{"compound": "calcium plutonium iodide Ca2PuI6", "space_group": "C2/m", "method": "r²SCAN+rVV10", "site-projected magnetic moment of Pu [μB]": 5.58}
{"compound": "manganese plutonium oxide Mn2PuO6", "space_group": "Pnnm", "method": "r²SCAN+U", "site-projected magnetic moment of Mn [μB]": 3.37, "site-projected magnetic moment of Pu [μB]": 2.04}
{"compound": "TlNiB2O6", "space_group": "R-3", "method": "r²SCAN+U", "site-projected magnetic moment of Ni [μB]": 1.13}
{"compound": "silver magnesium fluoride Ag2Mg2F7", "space_group": "Fd-3m", "method": "r²SCAN", "site-projected magnetic moment of Ag [μB]": 0.34}
{"compound": "francium copper fluoride Fr2Cu2F7", "space_group": "C2/m", "method": "r²SCAN", "site-projected magnetic moment of Cu [μB]": 0.38}
{"compound": "Eu2MgMoO6", "space_group": "C2/m", "method": "r²SCAN", "site-projected magnetic moment of Eu [μB]": 6.49, "site-projected magnetic moment of Mo [μB]": 0.36}
{"compound": "K4MnRu4(CO3)8·8H2O", "space_group": "P-1", "method": "r²SCAN+U+rVV10", "site-projected magnetic moment of Mn [μB]": 4.27}
{"compound": "intermetallic Ni3PdCu", "space_group": "C2/m", "method": "r²SCAN", "site-projected magnetic moment of Pd [μB]": 0.17}